LiMn3CrO8 [R3m, rhombohedral]
functional: r²SCAN+U shifted to the HSE06 gap
refractive index at 589 nm (E ⊥ c): 2.52
refractive index n in the crystallographic c direction at λ = 589 nm: 2.48

Ta3TiRh2 [P4mm]
functional: r2SCAN
softest optical mode frequency at q = 0 (negative if unstable): 79.76 cm^-1